First-principles data

When chalcopyrite copper aluminum selenide is calculated with HSE, the unit-cell volume (Z = 4) is 350.9 Å³. We ran r2SCAN+rVV10 on K2OsF6 (space group P-3m1) and found that its unit-cell volume (Z = 1) is 128.3 Å³ and its volume per atom is 14.26 Å³. When Sc2AlP3 (space group C222) is calculated with PET-OMAD-S (machine-learned potential), the conventional cell volume (Z = 4) is 569.0 Å³. When Sr6ZrO8 (space group Fm-3m) is calculated with HSE, the cell volume is 1045 Å³ and the number of atoms in the cell is 60. When SrMnSn2 (space group I4/mmm) is calculated with MACE-MPA-0 (machine-learned potential) (remark: not the ground state), the conventional cell volume is 457.9 Å³ and the number of atoms in the cell is 16. We ran DFT-LDA on Mg4AsBr3Cl2 (space group P-62m) and found that its cell volume (10 atoms) is 252.1 Å³ and its volume per atom is 25.21 Å³. When NbFeGe (space group Pnma) is calculated with r²SCAN, the conventional cell volume is 177.0 Å³ and the number of atoms in the cell is 12. We ran r²SCAN on La3Co2Ge7 (space group Cmmm) and found that its conventional cell volume (24 atoms) is 480.5 Å³ and its volume per atom is 20.02 Å³. We ran r2SCANh on zinc orthogermanate (space group R-3) and found that its unit cell volume (hexagonal axes) is 1662 Å³, its number of atoms in the cell is 126 and its volume per atom is 13.19 Å³. When ZrAu2Al (space group Fm-3m) is calculated with r2SCAN+rVV10, the unit cell volume is 286.5 Å³ and the number of formula units Z is 4. When MgAl2GeN4 (space group Pc) is calculated with r²SCAN, the unit cell volume (Z = 2) is 176.5 Å³. We ran r²SCAN on TaMoN (space group P4/nmm) and found that its volume of the unit cell is 74.34 Å³, its number of formula units Z is 2 and its volume per atom is 12.39 Å³. When HgTe2 (space group Pnnm) is calculated with r2SCAN+rVV10, the unit-cell volume (Z = 2) is 196.1 Å³. When ScBP2 (space group Amm2) is calculated with PET-OMAD-S (machine-learned potential), the volume of the unit cell (Z = 8) is 496.4 Å³. We ran r²SCAN on Ag4SbBi (space group F-43m) and found that its volume of the unit cell (Z = 4) is 509.6 Å³. We ran HISS on LaPt2Zn2 (space group P4/mmm) and found that its cell volume (5 atoms) is 98.22 Å³. When bcc elemental tantalum is calculated with optB88-vdW, the conventional cell volume (2 atoms) is 36.29 Å³ and the volume per atom is 18.15 Å³. When MgCuO2 (space group P21/m) is calculated with MACE-MPA-0 (machine-learned potential), the cell volume is 167.3 Å³, the number of atoms in the cell is 16 and the volume per atom is 10.46 Å³. We ran HSE06+D3 on CuSnO2 (space group Imma) (remark: not the ground state) and found that its conventional cell volume is 275.6 Å³ and its number of atoms in the cell is 16. When TaPd6Bi (space group P4/mmm) is calculated with rMS-RPBEl, the cell volume is 129.7 Å³ and the number of atoms in the cell is 8. We ran rVV10 on Ti2MoSe2Te4 (space group P3m1) and found that its volume of the conventional unit cell (9 atoms) is 236.5 Å³. We ran r²SCAN on CuHf2S4 (space group Fd-3m) and found that its unit-cell volume (56 atoms) is 1099 Å³. We ran r²SCAN on Mg2Rh3Ga (space group P-3m1) and found that its cell volume (Z = 1) is 84.84 Å³. When BePbCd2S4 (space group I-42m) is calculated with HSE, the volume of the unit cell is 379.7 Å³ and the number of formula units Z is 2.